V3GaN (Cmcm) by r2SCAN meta-GGA => root mean square displacement (RMSD) of N along the crystallographic a axis at 298 K 0.063 Å, root-mean-square displacement of nitrogen atoms along b at 298 K 0.068 Å, √⟨u_c²⟩ of N at 298 K 0.066 Å
La5Ag4Cu (P4/mmm), (110) surface, 10.4 Å film by HSE06 hybrid DFT => calculated energy band gap 0.00 eV
praseodymium yttrium copper oxide (PrYCu₂O₄) (No. 164) by r2SCAN meta-GGA (remark: 4f levels left out) => E_hull 51 meV/atom, calculated density 5.29 g/cm³
La2BiN (P4/nmm) by r²SCAN+rVV10 => average volume of lanthanum atoms by Bader partitioning 22.8 Å^3, average volume of bismuth atoms by Bader partitioning 48.9 Å^3, average volume of nitrogen atoms by Bader partitioning 15.3 Å^3
Cr-Mn-Pt compound CrMn₃Pt₁₂ (No. 123) by r2SCAN meta-GGA => chromium electric field gradient (V_zz) 2.01 ×10²¹ V/m², electric field gradient asymmetry η at the chromium nucleus 0.00, abs(C_Q) for Cr 7.30 MHz, max. NQR freq. (Cr) 3.65 MHz
Sr₂ZnAsP (No. 36) by r²SCAN+rVV10 shifted to the HSE06 gap => calculated offset of the absorption onset above the band gap 0.32 eV, photon energy hν at the 10 per micron onset of direct absorption 2.40 eV, direct absorption coefficient at 589 nm 5.4 per μm, limiting efficiency of a 0.5-micrometre-thick solar cell based on the direct absorption spectrum 24.6 %
ScZnAl2 (P4/mmm) by r2SCAN meta-GGA => Drude plasma frequency 5.6 eV, rms Fermi velocity 0.84 ×10⁶ m/s, N_↑(E_F) + N_↓(E_F) 0.29 per eV per atom, λ 0.20, electron–phonon transport coupling constant λ_tr 0.21, phonon energy at which the cumulative transport electron-phonon coupling reaches half its total 24 meV
sodium uranium oxide (NaU₃O₈) (No. 189) by r²SCAN+U shifted to the HSE06 gap => RI at 589 nm (polarization ⊥ c) 2.22, n (E ∥ c, λ = 589 nm) 2.25
Na₂Cu(CO₃)₂·3H₂O (No. 14) by r²SCAN+U+rVV10 => copper electric field gradient (V_zz) -16.4 ×10²¹ V/m², electric field gradient asymmetry η at the copper nucleus 0.17, abs(C_Q) for Cu 87.5 MHz, max. NQR freq. (Cu) 43.9 MHz
Cu2ZnSnSe3Te (Cm) by r2SCAN meta-GGA => ΔE_f -0.41 eV/atom
C₇H₄BrNS (No. 4) by HSE06+D3 => CBM effective mass 2.53 m_e
La₃SiN₃Se₂ (No. 148) by r2SCAN meta-GGA => average net Bader charge per La atom 1.92 e, average net Bader charge per Si atom 3.14 e, average net Bader charge per N atom -2.08 e, average net Bader charge per Se atom -1.33 e